Simulation summary

Within r²SCAN, rhombohedral Li6NbO6Rb (R-3m) is found to have an oxidation potential vs. Li metal of 2.83 V, a reduction potential vs. Li of 0.59 V, a theoretical Li capacity of the first oxidation plateau of 170 mAh/g, a specific capacity for the first step of reduction by lithium of 85 mAh/g and a voltage window width ΔV (vs. Li) of 2.24 V.